Computed values

MACE-MPA-0 (machine-learned potential) run on Mo2Rh3Ag3 (Amm2) finished: cell volume (Z = 2) = 254.0 Å³
AM05 run on CaAu4P2 (R-3m) finished: cell volume (hexagonal axes) = 381.8 Å³, number of formula units Z = 3
PET-OMat-S (machine-learned potential) run on Cu7AuAg4Sn4 (P-43m) finished: cell volume (Z = 1) = 266.4 Å³
DFT (PBEsol) run on AuCoS2 (C2/c) finished: cell volume (16 atoms) = 256.1 Å³, volume per atom = 16.00 Å³
rev-vdW-DF2 run on CaZrB4 (P6/mmm) finished: cell volume (Z = 1) = 67.12 Å³, volume per atom = 11.19 Å³
DFT (r2SCAN) run on Ba2PdPt3Ge4 (P-4m2) finished: cell volume = 209.0 Å³, number of formula units Z = 1, volume per atom = 20.90 Å³
DFT-LDA run on Bi2Te3 (R-3m) finished: cell volume (hexagonal axes) = 488.6 Å³, number of formula units Z = 3
r2SCAN+rVV10 run on (H3O)4K3Li(SO4)4 (P1) finished: cell volume = 423.6 Å³, number of formula units Z = 1
SevenNet-0 (machine-learned potential) run on ScRhZn4 (F-43m) finished: cell volume (Z = 4) = 369.1 Å³
EAM (force field) run on Ta4W3 (Cm) finished: cell volume (14 atoms) = 237.5 Å³
DFT (r2SCAN) run on W2GePt3 (Cm) finished: cell volume = 182.7 Å³, number of formula units Z = 2
r2SCANh run on YCuOS (P4/nmm) finished: cell volume = 121.2 Å³, number of formula units Z = 2
DFT (PBEsol) run on LaYAl2O6 (P4/mmm) finished: cell volume = 103.3 Å³, number of atoms in the cell = 10, volume per atom = 10.33 Å³
hybrid DFT (HSE06) run on ScGaAl2N4 (Cmmm) finished: cell volume = 149.2 Å³, number of formula units Z = 2
DFT (r2SCAN) run on In3Ga4Sn (Pmmn) finished: cell volume = 367.4 Å³, number of atoms in the cell = 16
DFT (r2SCAN) run on Fe2N (Pbcn) finished: cell volume = 121.7 Å³, number of formula units Z = 4